Simulation summary

Task: estimate the BEEF-vdW result for SrNi2O3 (Cmmm) (remark: doubtful; another spin order may be lower).
Answer: magnetic moment per formula unit 0.87 μB

Task: estimate the r2SCAN meta-GGA result for ThRh6As4 (P-6m2).
Answer: total spin moment 0.00 μB per formula unit

Q: What does r2SCAN meta-GGA give for Ce4Pd8CuPtGa6 (I-42m) (remark: doubtful: the cells may be in different spin or electronic states, so their differences needn't come from the stated change; another spin order may be lower)?
A: The total spin moment is 4.02 μB per formula unit.

Q: What does DFT-LDA give for strontium hexaferrite (SrFe12O19)?
A: The net magnetic moment is 0.61 μB/formula unit.